First-principles data

Crystal	Space group	Method	Remark	Formation energy [eV/atom]	experimental value
ordered SrPt2Sn1.5Ge0.5	P-4m2	r2SCAN meta-GGA	-	-0.82	-
TiVAl2	I4/mmm	HSE06 hybrid DFT	-	-0.40	-
RbCr5S8	C2/m	r2SCAN meta-GGA	-	-1.15	-
LaVOS2	C2/m	r2SCAN meta-GGA	-	-2.37	-
Al4GeSb2Te	I-42m	HSE06+D3	-	-0.18	-
La8Bi2Te4SeS	C2/m	r²SCAN+SOC	doubtful: it includes the strain energy of another functional's geometry	-1.81	-
NaPbCl3	Cmcm	r²SCAN+rVV10	-	-1.67	-
orthorhombic LaGaO3	-	PBE0	-	-2.83	-
ordered In0.5Ga0.5Se0.5Te0.5	R3m	vdW-DF2	-	-0.42	-
ZrS2	R-3m	r²SCAN+rVV10	-	-1.79	ZrS2 (P-3m1): formation enthalpy = -135.3 kcal/mol (298 K)
TiW2Au	P42/mmc	r2SCAN meta-GGA	-	0.13	-
K2Cu3Ni2F15	R-3m	r²SCAN+U	-	-2.12	-
AlZr4S8	F-43m	r2SCAN meta-GGA	-	-1.69	-
YTe3	Cmcm	PBE+D3	-	-0.97	-
Pd3C2	P-31m	r2SCAN meta-GGA	-	0.18	-
CeOSe	P4/nmm	r2SCAN meta-GGA	-	-2.87	-
Pb2TeSe	R-3m	r²SCAN+rVV10	-	-0.57	-
Rh3CuIn4	I4/mmm	r2SCAN meta-GGA	-	-0.36	-
W4Cr3	R-3m	HSE06 hybrid DFT	doubtful: it includes the strain energy of another functional's geometry	0.58	-
MgSc3O	Cmmm	SevenNet-0 (machine-learned potential)	-	-1.31	-
PtPdNi4	F-43m	HSE06 hybrid DFT	-	-0.03	-
MnPt3	Cmmm	r2SCAN meta-GGA	-	-0.46	-
CsRbLi2SiO4	P-1	r2SCAN meta-GGA	-	-2.43	-
ordered Mg0.375Cd0.125Hg0.5Se	C2	DFT-LDA	doubtful: it includes the strain energy of another functional's geometry	-0.60	-